| Formula | Symmetry | Functional | Mean Sr on-site force constant [N/m] | Mean Mn on-site force constant [N/m] | Mean Ga on-site force constant [N/m] | Mean O on-site force constant [N/m] |
|---|---|---|---|---|---|---|
| Sr2MnGaO5 | Ima2 | r2SCAN+U | 135 | 294 | 357 | 180 |